Calculated properties

cubic Li4Be3(AsO4)3Cl (space group P-43n, no. 218), at 300 kelvin
functional: r2SCAN
50% quantile of the κ_L-weighted phonon frequency distribution: 53 cm⁻¹
90% quantile of the κ_L-weighted phonon frequency distribution: 103 cm⁻¹

tetragonal LuOBr (space group P4/nmm, no. 129), at 600 kelvin
functional: r2SCAN+rVV10
50% quantile of the κ_L-weighted phonon frequency distribution: 86 cm⁻¹
90% quantile of the κ_L-weighted phonon frequency distribution: 488 cm⁻¹

tetragonal BaNb7O9 (space group P4/mmm, no. 123), at 300 kelvin
functional: r2SCAN
50% quantile of the κ_L-weighted phonon frequency distribution: 132 cm⁻¹
90% quantile of the κ_L-weighted phonon frequency distribution: 302 cm⁻¹